Calculated properties

Within r2SCAN with HSE06 band edges, a Zn interstitial in brannerite-type zinc metavanadate (remark: further charges may be stable) is found to have a 0–0 transition energy for hole capture starting from charge state +1 of 2.51 eV, an E_rel (h⁺ capture at q = +1) of 0.47 eV, an avg. phonon energy (h⁺ capture at q = +1) of 84 meV, a lower limit on the Huang–Rhys factor for hole capture by a center of charge +1 of 5.6, a classical hole capture barrier (q = +1) of 2.22 eV and an emission peak energy for radiative hole capture in charge state +1 of 2.04 eV.
Within DFT-HSE06, RaAuSF (space group No. 129) (on the lattice of RaAgSF) is found to have a computed band gap E_g of 1.21 eV.
Within DFT-r2SCAN, Zr6IrSe2 (space group No. 189) is found to have an intraband plasma frequency of 3.23 eV, a Fermi velocity v_F (rms) of 3.90 ×10⁵ m/s, a ρλ of 19.4 ×10⁻¹⁶ Ω m², a smallest intraband plasma frequency of 1.91 eV, a largest intraband plasma frequency of 4.90 eV and a ρ_0λ along the best axis of 8.64 ×10⁻¹⁶ Ω m².
Within SCAN, In4N2PAs (space group No. 156) is found to have a computed band gap E_g of 0.00 eV.
Within r2SCAN+rVV10, Ba3Al2P4 (space group C2/c) is found to have a root mean square displacement (RMSD) of P along the crystallographic a axis at 298 K of 0.102 Å, a √⟨u_b²⟩ of P at 298 K of 0.090 Å and a 298 K rms displacement ⟨u_c²⟩^(1/2) of phosphorus atoms of 0.112 Å.
Within DFT-HSE06, RbLiRhF6 (space group P312) is found to have a computed E_g^dir of 2.27 eV.
non-crystalline SnO2-ZnO-Ga2O3 (molar ratio 46.9:38.9:14.3) was studied in r2SCAN+rVV10 (remark: a learned potential made the glass; this method failed its lab check; its conductivities tend to be low), where its thermal conductivity (Allen-Feldman, 300 K) equals 0.830 W/m-K and its D_th at 300 K equals 0.319 mm²/s.
Cu2HgSnTe2Se2 (space group C2) was studied in r2SCAN+rVV10, where its volume per atom equals 26.9 Å3/atom.
Within BEEF-vdW, CaNiGa4 (space group No. 51) (remark: doubtful: it includes the strain energy of another functional's geometry) is found to have a formation energy from the elements of -0.36 eV per atom.
Within r2SCAN+U+rVV10, Cs2NaNiCl6 (space group No. 164) is found to have a chlorine electric field gradient (V_zz) of 17.0 ×10²¹ V/m², a η of the EFG at Cl of 0.08, a Cl NQCC (absolute value) of 33.5 MHz and a highest-frequency Cl NQR line of 16.8 MHz.
Within DFT-r2SCAN, WNi5Cu2 (space group No. 139) (remark: metallic, and in good metals electrons carry most of the heat) is found to have a bulk-to-shear modulus ratio of 2.47, a v_l of 5.53 km/s, a shear-wave speed c_s of 2.83 km/s, a Debye velocity of 3.18 km/s, a T_D of 422 K and a minimum lattice thermal conductivity κ_min of 1.2 W/m-K.
Within DFT-HSE06, antisite Ta on the Ag sublattice in AgTaO3 (silver tantalate) (space group No. 167) (remark: further charges may be stable) is found to have a (3+/4+) charge transition level above the VBM of 3.36 eV, a (3+/4+) charge transition level below the CBM of 0.02 eV, a (2+/3+) charge transition level above the VBM of 3.37 eV, a (2+/3+) charge transition level below the CBM of 0.00 eV, a (1+/2+) charge transition level above the VBM of 3.37 eV and a (1+/2+) charge transition level below the CBM of 0.00 eV.
Within r2SCAN+U, Zn2FeV3O11 (space group No. 2) is found to have a per-atom electron population of the occupied Zn(3d) states of 9.9, a centroid of the occupied Zn 3d PDOS (E_VBM = 0) of -4.12 eV, a per-atom electron population of the occupied Fe(3d) states of 5.6, a centroid of the occupied Fe 3d PDOS (E_VBM = 0) of -5.76 eV, a per-atom electron population of the occupied V(3d) states of 2.9 and a centroid of the occupied V 3d PDOS (E_VBM = 0) of -3.34 eV.
BiGaF6 (space group No. 148) (-1% biaxial strain in the (11-20) plane) was studied in DFT-PBEsol, where its elastic strain energy equals 0.542 meV per atom and its average in-plane stress (tensile positive) equals -0.572 GPa.
Within DFT-r2SCAN, AgSn2 (space group I4/mmm) is found to have a ρλ figure of merit along the worst transport axis of 14.4 ×10⁻¹⁶ Ω m².
A missing Hf atom in half-Heusler HfCoSb was studied in r2SCAN with HSE06 band edges, where its N_unpaired (q = +1) equals 1, its N_unpaired (q = 0) equals 2, its N_unpaired (q = -1) equals 3, its N_unpaired (q = -2) equals 2, its N_unpaired (q = -3) equals 1 and its N_unpaired (q = -4) equals 0.00.